[PET-MAD-S 1.6+D3(BJ) (machine-learned potential)] GaP (gallium phosphide): volume of the unit cell (8 atoms) = 159.4 Å³
[GGA-PBEsol] SrCaAuAg (No. 216): volume of the unit cell = 406.0 Å³, number of atoms in the cell = 16